crystal & symmetry & functional & remark & result \\
\hline
NbTaCo & Imma, orthorhombic & PBEsol & - & conventional cell volume 183.8 Å³; number of formula units Z 4 \\
CoCu & P-6m2 & PBEsol & - & unit cell volume 21.80 Å³; number of atoms in the cell 2; volume per atom 10.90 Å³ \\
Sr2Pt4CuAs3 & P-4m2 & r2SCAN & - & volume of the unit cell 194.3 Å³; number of formula units Z 1 \\
Sn23O44 & P2/m, monoclinic & r2SCAN & - & conventional cell volume (67 atoms) 891.8 Å³ \\
Ba2MnSi2O7 & P4_2/mnm, tetragonal & r²SCAN+U & - & volume of the unit cell 751.7 Å³; number of formula units Z 4; volume per atom 15.66 Å³ \\
NiPtSi2S2 & P2_1, monoclinic & r2SCAN & - & cell volume (Z = 2) 182.6 Å³; volume per atom 15.22 Å³ \\
Y4AsP3 & Cmmm, orthorhombic & r2SCAN & - & unit cell volume 374.1 Å³; number of formula units Z 2 \\
LiTiPtIn & F-43m, cubic & optB86b-vdW & - & unit cell volume 252.6 Å³; number of atoms in the cell 16 \\
Cs2LiAlCl6 & Fm-3m & r2SCAN & - & cell volume (Z = 4) 1024 Å³ \\
MgAs2 & I4122 & r²SCAN+rVV10 & - & cell volume (12 atoms) 286.3 Å³ \\
In5GaAs2Sb4 & Cm, monoclinic & r2SCAN & - & cell volume V (24 atoms) 763.8 Å³ \\
Ba2Cu2Te & R-3m, rhombohedral & PBEsol & - & volume of the conventional unit cell (hexagonal axes) 453.4 Å³; number of atoms in the cell 15 \\
Sc7O8 & Fm-3m, cubic & r2SCAN & - & cell volume (60 atoms) 687.0 Å³ \\
Sc4Pd3Cu & P4/mmm & r2SCAN & - & volume of the conventional unit cell (8 atoms) 141.1 Å³; volume per atom 17.64 Å³ \\
SrPdZn & P-6m2, hexagonal & HSE06 & - & cell volume 73.89 Å³; number of formula units Z 1 \\
FeB-type zirconium monosilicide & - & PET-OMAD-S (machine-learned potential) & - & conventional cell volume (8 atoms) 138.3 Å³ \\
KLuO2 & R-3m, rhombohedral & r2SCAN & - & unit cell volume (hexagonal axes) 182.5 Å³; number of atoms in the cell 12 \\
Re3N & P6_3/mmc, hexagonal & r2SCAN & - & cell volume 97.84 Å³; number of atoms in the cell 8; volume per atom 12.23 Å³ \\
Cd4ZnS2Se3 & Imm2, orthorhombic & Stillinger-Weber (force field) & - & volume of the conventional unit cell 509.5 Å³; number of formula units Z 2 \\
Tl2NbBr4I2 & I4/mmm, tetragonal & SOGGA & - & cell volume V 564.3 Å³; number of formula units Z 2 \\
W4Pt & R-3m, rhombohedral & r²SCAN+SOC & - & volume of the unit cell (hexagonal axes) 238.1 Å³; number of atoms in the cell 15 \\
MgScAuPt & P4mm, tetragonal & PBEsol & - & unit cell volume 69.40 Å³; number of atoms in the cell 4 \\
LiNbO3-type zinc metastannate & R3c, rhombohedral & r²SCANh & - & unit cell volume (hexagonal axes) 336.0 Å³; number of atoms in the cell 30 \\
Sc3OsC4 & Immm & r2SCAN & - & unit cell volume 184.3 Å³; number of formula units Z 2 \\
Ca2BN2Br & R-3m, rhombohedral & PET-OMAD-S (machine-learned potential) & - & unit cell volume (hexagonal axes) 325.2 Å³; number of formula units Z 3 \\
MgFe3Hg3O8 & C2/m, monoclinic & PBE+U & - & volume of the unit cell (30 atoms) 378.3 Å³; volume per atom 12.61 Å³ \\
Li3CrMo2O6 & C2/m, monoclinic & r2SCAN & not the ground state; doubtful & unit cell volume (Z = 2) 217.3 Å³ \\
ZnBi2SnO6 & R3, rhombohedral & PBEsol & - & volume of the conventional unit cell (hexagonal axes, 30 atoms) 401.5 Å³ \\
Ag2MgGeO4 & I-4, tetragonal & r2SCAN & - & unit cell volume (Z = 2) 219.7 Å³ \\
BaSmIr & Pbcm & PBEsol & - & volume of the unit cell (Z = 4) 355.8 Å³; volume per atom 29.65 Å³ \\
CoRu2Sb & Fm-3m, cubic & r²SCAN+rVV10 & - & cell volume (Z = 4) 228.7 Å³ \\
kesterite CZTSe & - & PBE & - & cell volume 383.8 Å³; number of atoms in the cell 16 \\